With PET-MAD-S 1.6 (machine-learned potential), we obtain for Au<sub>6</sub>Fr<sub>2</sub>Se<sub>3</sub>S in Cm a volume of the unit cell of 759.6 Å³ and a number of formula units Z of 2.
With r²SCAN, we obtain for YSc2Ag3S6 in P31m a unit cell volume (12 atoms) of 259.6 Å³.
With r²SCAN, we obtain for LuAgSe2 in Pnma a volume of the unit cell (16 atoms) of 392.2 Å³.
With r²SCAN, we obtain for Cu<sub>3</sub>Pd<sub>5</sub> in Cmmm a unit cell volume (Z = 2) of 219.7 Å³ and a volume per atom of 13.73 Å³.